DFT results

- ZnH2Se2O8 [No. 14]: DFT-r2SCAN electrons per atom (filled shells, O 2p) 4.9, band centre from the valence band top (filled shells, O 2p) -2.50 eV
- Zn3Au5Y2 [No. 36]: DFT-r2SCAN electrons per atom (filled shells, Y 4d) 2.3, band centre from the Fermi level (filled shells, Y 4d) -2.88 eV, electrons per atom (filled shells, Au 5d) 9.7, band centre from the Fermi level (filled shells, Au 5d) -4.96 eV, electrons per atom (filled shells, Zn 3d) 10, band centre from the Fermi level (filled shells, Zn 3d) -7.64 eV
- C11H16Cl2HgN4 [No. 2]: r2SCAN+rVV10 electrons per atom (filled shells, C 2p) 2.9, band centre from the valence band top (filled shells, C 2p) -4.41 eV, electrons per atom (filled shells, Cl 3p) 5.6, band centre from the valence band top (filled shells, Cl 3p) -1.25 eV
- RuCoY2Si2 [No. 115]: DFT-r2SCAN electrons per atom (filled shells, Y 4d) 2.1, band centre from the Fermi level (filled shells, Y 4d) -2.14 eV, electrons per atom (filled shells, Co 3d) 8.0, band centre from the Fermi level (filled shells, Co 3d) -1.71 eV, electrons per atom (filled shells, Ru 4d) 7.5, band centre from the Fermi level (filled shells, Ru 4d) -2.85 eV
- AgScSnTe3 [P21/m]: r2SCAN+rVV10 electrons per atom (filled shells, Ag 4d) 9.9, band centre from the valence band top (filled shells, Ag 4d) -4.64 eV, electrons per atom (filled shells, Sc 3d) 1.7, band centre from the valence band top (filled shells, Sc 3d) -2.30 eV, electrons per atom (filled shells, Sn 5s) 1.9, band centre from the valence band top (filled shells, Sn 5s) -6.25 eV
- Np3Rb4S10 [No. 139]: r2SCAN+rVV10 electrons per atom (filled shells, Rb 4p) 6.0, band centre from the Fermi level (filled shells, Rb 4p) -10.28 eV, electrons per atom (filled shells, Np 6d) 2.7, electrons per atom (filled shells, Np 5f) 4.0, band centre from the Fermi level (filled shells, Np 5f) -1.38 eV, electrons per atom (filled shells, S 3p) 4.5
- InY3S [No. 63]: r2SCAN+rVV10 electrons per atom (filled shells, S 3p) 4.5, band centre from the Fermi level (filled shells, S 3p) -5.21 eV
- Pd3Ag4Au4 [Immm]: DFT-r2SCAN electrons per atom (filled shells, Pd 4d) 9.5, band centre from the Fermi level (filled shells, Pd 4d) -2.06 eV, electrons per atom (filled shells, Ag 4d) 9.9, band centre from the Fermi level (filled shells, Ag 4d) -4.55 eV, electrons per atom (filled shells, Au 5d) 9.8, band centre from the Fermi level (filled shells, Au 5d) -4.20 eV
- Y2ScRhGa3Sn2 [Amm2]: DFT-r2SCAN electrons per atom (filled shells, Sn 5p) 3.0, band centre from the Fermi level (filled shells, Sn 5p) -3.01 eV
- GaNaCl2F2 [No. 63]: DFT-r2SCAN electrons per atom (filled shells, Ga 4s) 0.6, band centre from the valence band top (filled shells, Ga 4s) -6.84 eV, electrons per atom (filled shells, Ga 4p) 0.7, band centre from the valence band top (filled shells, Ga 4p) -3.18 eV, electrons per atom (filled shells, Cl 3p) 5.4, band centre from the valence band top (filled shells, Cl 3p) -1.37 eV
- PdTiLa2As2O2 [No. 115]: DFT-r2SCAN electrons per atom (filled shells, Pd 4d) 9.3, band centre from the valence band top (filled shells, Pd 4d) -3.35 eV, electrons per atom (filled shells, As 4s) 1.6, band centre from the valence band top (filled shells, As 4s) -11.24 eV, electrons per atom (filled shells, As 4p) 3.9, band centre from the valence band top (filled shells, As 4p) -3.13 eV
- CrEuF6 [No. 225]: r2SCAN+U electrons per atom (filled shells, Eu 5d) 0.9, band centre from the valence band top (filled shells, Eu 5d) -3.93 eV, electrons per atom (filled shells, Eu 4f) 6.1, band centre from the valence band top (filled shells, Eu 4f) -1.12 eV, electrons per atom (filled shells, Cr 3d) 3.8, band centre from the valence band top (filled shells, Cr 3d) -2.06 eV
- Pd3Co2 [No. 166]: DFT-r2SCAN electrons per atom (filled shells, Co 3d) 7.7, band centre from the Fermi level (filled shells, Co 3d) -2.83 eV, electrons per atom (filled shells, Pd 4d) 9.3, band centre from the Fermi level (filled shells, Pd 4d) -2.87 eV
- BaAg2TiSe3S [P1]: r2SCAN+rVV10 electrons per atom (filled shells, Ag 4d) 9.8, band centre from the valence band top (filled shells, Ag 4d) -4.37 eV, electrons per atom (filled shells, Ba 5p) 6.0, band centre from the valence band top (filled shells, Ba 5p) -13.58 eV, electrons per atom (filled shells, Ti 3d) 2.7, band centre from the valence band top (filled shells, Ti 3d) -3.01 eV
- LaFe4Cm3O12 [No. 6]: r2SCAN+U electrons per atom (filled shells, Cm 6d) 1.2, band centre from the valence band top (filled shells, Cm 6d) -3.17 eV, electrons per atom (filled shells, Cm 5f) 7.1, band centre from the valence band top (filled shells, Cm 5f) -0.89 eV, electrons per atom (filled shells, O 2p) 5.0, band centre from the valence band top (filled shells, O 2p) -2.60 eV
- GaCo2ScY [No. 44]: DFT-r2SCAN electrons per atom (filled shells, Ga 4s) 1.2, band centre from the Fermi level (filled shells, Ga 4s) -6.93 eV, electrons per atom (filled shells, Ga 4p) 2.6, band centre from the Fermi level (filled shells, Ga 4p) -2.69 eV
- La2Ag4Ga3Sn [P-4m2]: DFT-r2SCAN electrons per atom (filled shells, Ga 4s) 1.3, band centre from the Fermi level (filled shells, Ga 4s) -6.28 eV, electrons per atom (filled shells, Ga 4p) 2.4, band centre from the Fermi level (filled shells, Ga 4p) -2.34 eV, electrons per atom (filled shells, Sn 5s) 1.4, band centre from the Fermi level (filled shells, Sn 5s) -7.56 eV
- La6RuRhIn2 [R-3]: DFT-r2SCAN electrons per atom (filled shells, La 5d) 2.0, band centre from the Fermi level (filled shells, La 5d) -1.87 eV, electrons per atom (filled shells, La 4f) 0.2, band centre from the Fermi level (filled shells, La 4f) -1.78 eV, electrons per atom (filled shells, Ru 4d) 7.4, band centre from the Fermi level (filled shells, Ru 4d) -2.62 eV
- Al7Au3Tb [No. 167]: DFT-r2SCAN electrons per atom (filled shells, Tb 5d) 2.3, band centre from the Fermi level (filled shells, Tb 5d) -2.53 eV, electrons per atom (filled shells, Au 5d) 9.5, band centre from the Fermi level (filled shells, Au 5d) -6.15 eV, electrons per atom (filled shells, Al 3p) 2.3, band centre from the Fermi level (filled shells, Al 3p) -3.84 eV
- Cd2LiIO6 [No. 148]: DFT-r2SCAN electrons per atom (filled shells, Cd 4d) 9.9, band centre from the valence band top (filled shells, Cd 4d) -6.34 eV, electrons per atom (filled shells, I 5p) 1.4, band centre from the valence band top (filled shells, I 5p) -6.03 eV, electrons per atom (filled shells, O 2p) 5.1, band centre from the valence band top (filled shells, O 2p) -2.32 eV
- Ag2TlLiBr6 [No. 146]: r2SCAN+rVV10 electrons per atom (filled shells, Tl 6s) 1.2, band centre from the valence band top (filled shells, Tl 6s) -6.45 eV, electrons per atom (filled shells, Tl 6p) 1.4, electrons per atom (filled shells, Ag 4d) 9.9, band centre from the valence band top (filled shells, Ag 4d) -2.20 eV, electrons per atom (filled shells, Br 4p) 5.4
- C24H12I4N2 [No. 2]: r2SCAN+rVV10 electrons per atom (filled shells, I 5p) 4.8, band centre from the valence band top (filled shells, I 5p) -2.08 eV
- IrYbNaH6 [No. 216]: DFT-r2SCAN electrons per atom (filled shells, Yb 5d) 1.5, band centre from the valence band top (filled shells, Yb 5d) -5.64 eV, electrons per atom (filled shells, Yb 4f) 13.9, band centre from the valence band top (filled shells, Yb 4f) -0.03 eV, electrons per atom (filled shells, Ir 5d) 8.0, band centre from the valence band top (filled shells, Ir 5d) -4.89 eV
- AlMoSc [No. 74]: DFT-r2SCAN electrons per atom (filled shells, Sc 3d) 1.7, band centre from the Fermi level (filled shells, Sc 3d) -1.59 eV, electrons per atom (filled shells, Mo 4d) 5.5, band centre from the Fermi level (filled shells, Mo 4d) -2.02 eV, electrons per atom (filled shells, Al 3p) 2.4, band centre from the Fermi level (filled shells, Al 3p) -2.80 eV